Calculations on orthorhombic La₅RuAg₂ (space group Pbam) with r²SCAN yield a unit cell volume (16 atoms) of 477.9 Å³ and a volume per atom of 29.87 Å³.
With r2SCAN+rVV10, we obtain for cubic Na₃TaTe₄ (space group P4̄3m) a unit cell volume (Z = 1) of 416.6 Å³.
Calculations on tetragonal Cs₂CrTe₂ (space group P4₂/mcm) with r²SCAN yield a volume of the conventional unit cell of 442.0 Å³ and a number of formula units Z of 2.
Calculations on Ge4SSe3 (space group Pmmm) with HSE06 yield a unit cell volume of 172.4 Å³, a number of formula units Z of 1 and a volume per atom of 21.55 Å³.
With rev-vdW-DF2, we obtain for monoclinic In₃GaSe₂S₂ (space group Pm) a unit cell volume of 215.4 Å³ and a number of formula units Z of 1.
Calculations on orthorhombic RbLiCl₂ (space group Cmcm) with r²SCAN yield a cell volume (16 atoms) of 428.8 Å³ and a volume per atom of 26.80 Å³.
With r2SCAN+U, we obtain for orthorhombic LaCeF₆ (space group Amm2) a cell volume (Z = 2) of 217.3 Å³.
With r²SCAN, we obtain for tetragonal Y₄MgGeSi₂ (space group I4/mcm) a cell volume V of 745.6 Å³, a number of atoms in the cell of 32 and a volume per atom of 23.30 Å³.